At the HSE12s level, the (110) face of Co1 Ir4 [I4/m] (8.4 Å slab) shows a computed band gap E_g of 0.00 eV.
According to r2SCAN, the (0001) face of Ga1 Pt2 Si2 [P63/mmc] has a γ_surf of 1.23 J/m^2.
According to r2SCAN with spin–orbit coupling, holes in ZnIn2TeS3 [P1] has a maximum PF/τ at 300 K of 9.2 ×10¹⁰ W/(m K² s), a maximum PF/τ at 600 K of 27 ×10¹⁰ W/(m K² s) and a maximum PF/τ at 900 K of 41 ×10¹⁰ W/(m K² s).
According to r2SCAN, Mn2CuSb3 [P-4m2] has an occupation n_3d per Mn atom of 5.7, an E_F-referenced center of mass of the occupied Mn 3d partial DOS of -3.04 eV, an occupation n_3d per Cu atom of 9.8, an E_F-referenced center of mass of the occupied Cu 3d partial DOS of -3.09 eV, an occupation n_5s per Sb atom of 1.8 and an E_F-referenced center of mass of the occupied Sb 5s partial DOS of -9.51 eV.
According to r2SCAN, Pt8Ga2Sn [C2/m] has an E_f of -0.39 eV/atom.
According to r2SCAN+rVV10, orthorhombic InVO4(001) with a zircon-type NbBO4(110) overlayer has an ideal work of separation of 1.57 J/m^2, a minimum distance across the interface d_min of 1.98 angstrom and an interface dipole (ID) of 1.68 eV.
According to PBEsol, Mo1 Zn1 [P21/m] has an E_f of 0.06 eV/atom.
According to r2SCAN+rVV10, F2 H1 N1 O4 S2 [P21] has a B/G ratio of 1.89, a longitudinal sound velocity v_L of 3.27 km/s, a v_t of 1.82 km/s, a mean sound velocity v_m of 2.03 km/s, a Debye temperature of 259 K and a κ_L,min of 0.71 W/mK.
At the r2SCAN level, Ag4 Hf1 Zr1 [P4/mmm] shows an orbital-resolved DOS at E_F for Hf 5d (eV⁻¹ per Hf atom) of 0.66, an orbital-resolved DOS at E_F for Zr 4d (eV⁻¹ per Zr atom) of 0.69 and an orbital-resolved DOS at E_F for Ag 4d (eV⁻¹ per Ag atom) of 0.036.
According to r2SCAN, Ca1 S4 Tm2 [Pnma] has a 1D u_rms(Ca) at 298 K of 0.097 angstrom, a 1D u_rms(Tm) at 298 K of 0.083 angstrom and a 1D u_rms(S) at 298 K of 0.086 angstrom.
At the MS2 level, Mn1 Ni3 Pt2 [Pmmm] (under 4 GPa) shows a net magnetization of 1.17 Bohr magnetons per atom.
According to r2SCAN, Mn2 Rh1 Se4 [C2/m] has a G of 24.8 GPa, a modulus of elasticity in tension of 66.9 GPa, a lateral contraction ratio ν of 0.35, a density of 6.45 g/cm³, a bulk modulus of 74.7 GPa and a universal anisotropic index of 2.9.
According to r2SCAN+rVV10, Cs2 Np1 Se6 U2 [C2/m] has a local magnetic moment on U of 2.38 μB and a local magnetic moment on Np of 3.68 μB.
According to HSE06, Ba2 Cu3 Nd1 O6 [P4/mmm] (remark: 4f moments left out) has a largest sphere-integrated Cu moment magnitude of 0.68 μB.
At the r2SCAN level, Ca1 Ir1 La1 Zn1 [Amm2] (-1.5% uniaxial strain parallel to [001]) shows a maximum first-shell bond length around calcium of 3.210 angstrom and an avg. transverse strain ε_T of 0.417 %.
At the r2SCAN level, α-LaS2 [P21/c] shows a 1D u_rms(La) at 0 K of 0.036 angstrom and a 1D u_rms(S) at 0 K of 0.053 angstrom.